Simulation summary

According to DFT-r2SCAN, monoclinic Fr5O6At (C2/m) has a r2SCAN Eg w/o SOC of 1.33 eV. At the DFT-r2SCAN level, trigonal La2GeBr2 (P-3m1) shows a r2SCAN Eg w/o SOC of 0.59 eV. At the DFT-r2SCAN level, C12H22B12Cl12N4 (P-1) shows a r2SCAN Eg w/o SOC of 3.91 eV. According to DFT-r2SCAN, C10H20Cl2N2O2Si2 (P21/c) has a r2SCAN Eg w/o SOC of 4.89 eV. According to DFT-r2SCAN, tetragonal PbTl2Cl2F2 (I4/mmm) has a r2SCAN Eg w/o SOC of 2.91 eV. According to DFT-r2SCAN, monoclinic Pa2SCl8 (C2/m) has a r2SCAN Eg w/o SOC of 1.82 eV.